r²SCAN+rVV10 gives a Pt3Sn (111) coating on zabuyelite-structured lithium carbonate (001) (remark: this method failed a lab check: a work of adhesion's change between two substrates) a separation work of 0.500 J m⁻², a W_ad (capped at 2γ_metal) of 0.504 J m⁻² and a θ_c of 135 deg.
HSE06 + spin-orbit coupling gives n-type conduction in triclinic lithium strontium aluminum nitride (LiSrAl3N4) (space group P-1) a thermoelectric power at 900 K and a carrier density of 1e+18 cm⁻³ of -607 μV K⁻¹, a thermoelectric power at 900 K and a carrier density of 1e+19 cm⁻³ of -411 μV K⁻¹, a thermoelectric power at 900 K and a carrier density of 1e+20 cm⁻³ of -235 μV K⁻¹ and a thermoelectric power at 900 K and a carrier density of 1e+21 cm⁻³ of -105 μV K⁻¹.
r²SCAN gives monoclinic CsLiSO3·2H2O (space group Cm) a zz component of the Cs electric-field-gradient tensor in its principal axis system of 7.92 ×10²¹ V/m², an EFG asymmetry (Cs) of 0.10, a modulus of the cesium nuclear quadrupole coupling e²Qq/h of 0.657 MHz, a highest Cs NQR frequency of 0.141 MHz, a zz component of the Li electric-field-gradient tensor in its principal axis system of 0.064 ×10²¹ V/m² and an EFG asymmetry (Li) of 0.27.
r²SCAN+rVV10 predicts that monoclinic Pd5TeSe12 (space group C2/m) has a N(E_F) of 0.16 per eV per atom.